Simulation summary

## chalcopyrite copper indium disulfide, fluorine incorporated on the sulfur sublattice (FS), in the growth that favours it most
r2SCAN with HSE06 band edges results
remark: further charges may be stable
formation energy with Fermi level at valence band top (charge +1): 0.27 eV
formation energy with Fermi level at valence band top (charge -1): 2.47 eV
formation energy with Fermi level at valence band top (charge -2): 4.48 eV

## Si2(CN2)N2 [Aea2], Si vacancy, in equilibrium with the phases into which the crystal would decompose
r2SCAN with HSE06 band edges results
formation energy with Fermi level at valence band top (charge -4): 19.84 eV

## chalcopyrite ZnGeP2 [I-42d], Ge on Zn's site, in the growth that favours it most
r2SCAN with HSE06 band edges results
formation energy with Fermi level at valence band top (charge +2): -0.73 eV
formation energy with Fermi level at valence band top (charge +1): 0.35 eV
formation energy with Fermi level at valence band top (charge 0): 1.73 eV
formation energy with Fermi level at valence band top (charge -1): 3.86 eV
formation energy with Fermi level at valence band top (charge -2): 5.80 eV
formation energy with Fermi level at valence band top (charge -3): 8.27 eV

## chalcopyrite ZnSiSb2, lithium incorporated on the zinc sublattice (LiZn), in the growth that favours it most
r2SCAN+rVV10 with HSE06 band edges results
formation energy with Fermi level at valence band top (charge 0): 1.08 eV
formation energy with Fermi level at valence band top (charge -1): 1.10 eV

## monoclinic TiMg3BaN4 [Cm], vacant magnesium site (VMg), site 2a at 0.37 0 0.19, in the growth that favours it most
r2SCAN with HSE06 band edges results
remark: further charges may be stable
formation energy with Fermi level at valence band top (charge +4): 1.36 eV
formation energy with Fermi level at valence band top (charge +3): 2.28 eV
formation energy with Fermi level at valence band top (charge +1): 4.41 eV
formation energy with Fermi level at valence band top (charge -1): 5.54 eV

## orthorhombic-I HfO2 [Pbca], interstitial Li, in the growth that favours it most
r2SCAN with HSE06 band edges results
formation energy with Fermi level at valence band top (charge +1): -2.81 eV

## monoclinic ThSrRb2S4 [P2/m], vacant thorium site (VTh), in the growth that favours it most
r2SCAN+rVV10 with HSE06 band edges results
remark: further charges may be stable
formation energy with Fermi level at valence band top (charge -2): 6.51 eV
formation energy with Fermi level at valence band top (charge -3): 7.94 eV
formation energy with Fermi level at valence band top (charge -4): 10.47 eV

## Mg4CdS5 [I-4m2], Cr on Mg's site, site 4e at 0 0 0.4, in the growth that favours it most
r2SCAN with HSE06 band edges results
formation energy with Fermi level at valence band top (charge +2): -1.25 eV
formation energy with Fermi level at valence band top (charge +1): -0.64 eV
formation energy with Fermi level at valence band top (charge 0): 0.95 eV
formation energy with Fermi level at valence band top (charge -1): 4.03 eV